{"formula": "trigonal CsAgPtF6", "sg": "P312", "xc": "r²SCAN", "band gap Eg neglecting spin-orbit coupling (r2SCAN) [eV]": 2.75}
{"formula": "trigonal H2As2ZrO6", "sg": "P-3m1", "xc": "MACE-MPA-0+D3(BJ) (machine-learned potential)", "remark": "doubtful: it relaxed to a cell whose proportions differ from the given one's by over 8%", "maximum phonon frequency at Γ (simulation cell) [cm-1]": 2200}
{"formula": "orthorhombic Sr2MnHfS5", "sg": "Cmc21", "case": "at 300 kelvin", "xc": "r²SCAN", "phonon thermal conductivity in the a direction inside one 100 nm grain [W/m-K]": 2.0, "single-grain lattice thermal conductivity κl (b axis, 100 nm grain) [W/m-K]": 0.70, "lattice contribution to the thermal conductivity along c within one grain of size 100 nm [W/m-K]": 0.62}
{"formula": "tulameenite (FePt2Cu)", "xc": "r²SCAN", "Vzz at the Fe nucleus [×10²¹ V/m²]": -3.45, "(Vxx − Vyy)/Vzz at the Fe site": 0.00, "Vzz at the Cu nucleus [×10²¹ V/m²]": -1.50, "(Vxx − Vyy)/Vzz at the Cu site": 0.00, "size of the Cu NMR quadrupolar coupling CQ [MHz]": 7.96, "maximum copper nuclear quadrupole resonance (NQR) frequency [MHz]": 3.98}
{"formula": "GaAl3BAs5", "sg": "R3m", "case": "-0.75% biaxial strain in the (0001) plane", "xc": "RS-DDH", "calculated E_gap [eV]": 0.82}
{"formula": "orthorhombic TiMoSi2", "sg": "Pmm2", "xc": "LDA", "heat of formation [eV atom⁻¹]": -0.46}
{"formula": "MgV2Se4", "sg": "P-3m1", "xc": "r2SCAN+rVV10", "density [g cm⁻³]": 5.06, "formation energy with respect to competing phases [meV/atom]": 114, "cohesive energy of the solid [eV atom⁻¹]": 4.24}
{"formula": "orthorhombic WIr2B6", "sg": "Cmcm", "xc": "r²SCAN", "heat of formation [eV atom⁻¹]": -0.23}
{"formula": "monoclinic Ba2AuGa2", "sg": "C2/c", "xc": "r²SCAN", "Fermi-level density of states [per eV per atom]": 0.44}
{"formula": "α-BaSn(PO4)2", "case": "K at the Ba position (K_Ba)", "xc": "r2SCAN with HSE06 band edges", "remark": "further charges may be stable", "(0/1−) level relative to the valence band maximum [eV]": 1.59, "(0/1−) level's depth below the conduction band minimum [eV]": 4.36}
{"formula": "ceria (CeO2)", "sg": "Fm-3m", "case": "K at the Ce position (K_Ce), site fraction 1/8", "xc": "PBEsol", "cell length a [angstrom]": 5.448, "mean dopant-site bond length (CN = 8) [angstrom]": 2.565, "atomic volume change ΔΩ/Ω0 [%]": 2.778}
{"formula": "orthorhombic YCuSnS3", "sg": "Ama2", "xc": "PBEsol", "cell length a [angstrom]": 10.09, "lattice parameter b [angstrom]": 12.68, "lattice parameter c [angstrom]": 3.880, "density [g cm⁻³]": 4.914, "mean nearest-neighbour distance [angstrom]": 2.447}